Formula, Symmetry, System, Method, Electronic specific heat coefficient [mJ/(mol K²)]
orthorhombic Al₃AuRu₂, "Cmmm, no. 65", -, PBEsol+DMFT, 2.736
infinite-layer CaCuO₂, -, +0.8% isotropic strain within the (110) plane, PBEsol+DMFT, 3.912
orthorhombic Co₂NiPt, "Pmma, no. 51", -, PBEsol+DMFT, 67.56
VPd6Au2, C2/m, -, PBEsol+DMFT, 44.658